DFT results

| Compound | Space group | Theory | Remark | Result |
|---|---|---|---|---|
| cubic Zr4C3P | Pm-3m | PET-OMAD-S (machine-learned potential) | - | mean linear thermal expansion coefficient at 300 K 5.218 10⁻⁶/K; mean Grüneisen parameter at 300 K 1.365; heat capacity at constant pressure at 300 K 162.08 J/(mol K); entropy at 298.15 K 163.36 J/(mol K) |
| Co-C-B-P amorphous alloy (7 at.% C, 6 at.% B and 5 at.% P, balance Co) | - | r²SCAN | a learned potential made the glass | vibrational entropy at 300 K 3.24 k_B per atom; zero-point energy 44.6 meV/atom |